First-principles data

With r²SCAN, we obtain for the (110) face of B2 TiCo an adsorption energy of intact H₂O (r²SCAN) of -0.87 eV.
With r²SCAN, we obtain for Ca₂LaRuC₄ [C2/m] an avg. Bader charge (Ca) of 1.46 e, an avg. Bader charge (La) of 1.40 e, an avg. Bader charge (Ru) of -0.54 e and an avg. Bader charge (C) of -0.95 e.
With HSE06, we obtain for Cu2S [Pn-3m] a calculated band-gap energy of 2.65 eV. Experiment gives Cu2S (phase not stated) a band gap of 1.2 eV.
Calculations on PdSe₂Br₂Cl₄ [P1̄] with rVV10 yield a formation energy per atom of -0.50 eV per atom.
With r²SCAN, we obtain for the (011̄2) face of LaSc(BO₃)₂ [R3̄] a valence band maximum below the vacuum level of 7.48 eV.
Calculations on the Cu₂SnTe₃ (121)/Ru (101̄1) interface, fit 4 with r2SCAN+rVV10 yield a separation work of 2.63 J/m², a minimum distance across the interface d_min of 2.53 Å and a work function of the film minus that of the substrate of -0.159 eV.
Calculations on a random solid solution of GaₓV₁₋ₓN (x = 0.938) [P6₃mc] with r²SCAN yield a volume of 11.4 Å³ per atom.
Calculations on La₆Ga₂NF [Fm3̄m] with r2SCAN+rVV10 yield a zz component of the La electric-field-gradient tensor in its principal axis system of -7.89 ×10²¹ V/m², a lanthanum electric field gradient (EFG) asymmetry parameter of 0.00, a magnitude of e²qQ/h at the La site of 39.3 MHz, a position of the highest-frequency peak in the lanthanum NQR spectrum of 8.42 MHz, a zz component of the Ga electric-field-gradient tensor in its principal axis system of 0.00 ×10²¹ V/m² and a zz component of the N electric-field-gradient tensor in its principal axis system of 0.00 ×10²¹ V/m².
Calculations on Zn₂InNS₂ [Imm2] (temperature: 300) with Boltzmann equation in r2SCAN+rVV10 yield a mean phonon thermal conductivity κ_ph at 300 K calculated using r2SCAN with van der Waals corrections of 19.4 W/m·K, a minimum over directions of the lattice thermal conductivity κ_l at 300 K from r2SCAN Boltzmann transport of 16.20 W/m·K, a max-to-min anisotropy ratio of the phonon thermal conductivity at 300 K from r²SCAN BTE calculations of 1.50, a mean relative phonon linewidth at 300 K (BTE, r2SCAN) of 1.00 % and a relative coherence contribution to the lattice thermal conductivity at 300 K (BTE, r2SCAN) of 0.00 %.
With r2SCAN+U, we obtain for Li₂AlCrO₄ [P2/m] a magnetic moment of 0.00 μB per atom.
With r²SCAN, we obtain for AgHfTeO₆ [C2/c] a CBM effective mass of 2.40 m_e.
Calculations on PdBiSb [P4/nmm] with r2SCAN+rVV10 yield a real part of the dielectric constant at a wavelength of 633 nm of -8.7 and an imaginary part of the dielectric constant at a wavelength of 633 nm of 23.
With r2SCAN+SOC, we obtain for the (110) surface of VW [P4/nmm] (8.7 Å film) (remark: doubtful: it includes the strain energy of another functional's geometry) a surface energy of 3.12 J/m².
Calculations on Hf3ZrNi2 [Fmm2] with r²SCAN yield a N_5d(E_F) of Hf in states/(eV·Hf atom) of 0.80, a N_4d(E_F) of Zr in states/(eV·Zr atom) of 0.72 and a N_3d(E_F) of Ni in states/(eV·Ni atom) of 0.31.
Calculations on Sc₃MoO₆ [R3̄] with r2SCAN+U yield a net moment per magnetic atom from an unconstrained noncollinear calculation of 0.00 Bohr magnetons.
Calculations on Sr₄GeN₄ [P2₁/c] with r²SCAN yield a rigidity modulus of 33.7 GPa, a Young modulus of 87.3 GPa, a Poisson coefficient of 0.30, a density of 4.83 g/cc, a bulk modulus (K) of 69.6 GPa and an elastic anisotropy index Aᵁ of 1.5.